Simulation summary

DFT (r2SCAN) run on RhLi2K3F9 (space group P-3m1) finished: theoretical lowest direct bandgap = 0.48 eV